Calculated properties

r2SCAN+rVV10 run on Zn2Sr3As2S2 (R-3m) finished: conventional cell volume (hexagonal axes, 27 atoms) = 656.6 Å³, volume per atom = 24.32 Å³
GAM run on Pb2HfMgO6 (F-43m) finished: conventional cell volume (40 atoms) = 589.4 Å³
r2SCAN run on Mo (Im-3m) finished: conventional cell volume = 31.29 Å³, number of atoms in the cell = 2
MACE-MPA-0 (machine-learned potential) run on Sn3CdSe4 (R-3m) finished: conventional cell volume (hexagonal axes, Z = 3) = 640.0 Å³
PET-OMAD-S+D3(BJ) (machine-learned potential) run on Li2Al2SSe3 (C2) finished: conventional cell volume = 337.2 Å³, number of atoms in the cell = 16
r2SCAN run on Sn3InMg4Ba2 (P-4m2) finished: conventional cell volume (10 atoms) = 292.4 Å³
optB88-vdW run on Cd2GeTe4 (I-4) finished: conventional cell volume (14 atoms) = 482.8 Å³, volume per atom = 34.49 Å³
HSE06 run on AlTi2N (R3m) finished: conventional cell volume (hexagonal axes) = 154.9 Å³, number of atoms in the cell = 12
BEEF-vdW run on AuSb (Fm-3m) finished: conventional cell volume = 196.5 Å³, number of atoms in the cell = 8, volume per atom = 24.56 Å³
PBE run on Fe3Co (P4/mmm) finished: conventional cell volume (Z = 1) = 46.16 Å³
r2SCAN run on sodium cyanamide (C2/m) finished: conventional cell volume (10 atoms) = 126.8 Å³, volume per atom = 12.68 Å³
PBE+D3(BJ) run on MgCuSn (F-43m) finished: conventional cell volume (Z = 4) = 239.0 Å³
r2SCAN+rVV10 run on Nb2Ta9MnS6 (Pma2) finished: conventional cell volume (36 atoms) = 617.0 Å³
PET-OMat-S (machine-learned potential) run on fluorite-type CuAl2 finished: conventional cell volume = 192.3 Å³, number of formula units Z = 4
MACE-MPA-0 (machine-learned potential) run on InMgBr2Cl (P4/mmm) finished: conventional cell volume = 142.9 Å³, number of atoms in the cell = 5
optB88-vdW run on MoTi3C4 (R-3m) finished: conventional cell volume (hexagonal axes) = 245.5 Å³, number of atoms in the cell = 24, volume per atom = 10.23 Å³
LAK run on KCsTeBr4I2 (I-4m2) finished: conventional cell volume (18 atoms) = 712.3 Å³
r2SCAN run on Na2AgBi (P63/mmc) finished: conventional cell volume (8 atoms) = 216.4 Å³
PBEsol run on Sr4PSbICl (P2/m) finished: conventional cell volume (Z = 1) = 274.5 Å³
r2SCAN run on VCrGaC (P-3m1) finished: conventional cell volume = 90.55 Å³, number of formula units Z = 2
SevenNet-l3i5 (machine-learned potential) run on SrAl4 (I4/mmm) finished: conventional cell volume (Z = 2) = 223.6 Å³
r2SCAN run on IrMg2Gd (Cmcm) finished: conventional cell volume = 346.2 Å³, number of atoms in the cell = 16
r2SCAN+rVV10 run on C3H4N4O2 (P21/c) finished: conventional cell volume (52 atoms) = 489.8 Å³
r2SCAN run on GaIn6Mg12 (R-3) finished: conventional cell volume (hexagonal axes, 57 atoms) = 1307 Å³
MACE-MPA-0 (machine-learned potential) run on CsLi2As (R-3m) finished: conventional cell volume (hexagonal axes) = 337.1 Å³, number of formula units Z = 3
r2SCAN+rVV10 run on Sn2VO6B (P-1) finished: conventional cell volume = 473.2 Å³, number of formula units Z = 4
r2SCAN+rVV10 run on CuLa2CsS4 (Cmcm) finished: conventional cell volume (32 atoms) = 860.5 Å³, volume per atom = 26.89 Å³
PBEsol run on GaAlYN3 (Imm2) finished: conventional cell volume (12 atoms) = 130.4 Å³
PBE+U run on PdNiAc2O6 (R-3) finished: conventional cell volume (hexagonal axes, Z = 3) = 395.4 Å³, volume per atom = 13.18 Å³
PET-OMat-S (machine-learned potential) run on Al3Rh2Fe (P4/mmm) finished: conventional cell volume (6 atoms) = 77.45 Å³
WC run on NbTi2Si2C5 (P3m1) finished: conventional cell volume (Z = 1) = 122.4 Å³
PET-OMat-S (machine-learned potential) run on Cu4PtY (F-43m) finished: conventional cell volume (Z = 4) = 350.8 Å³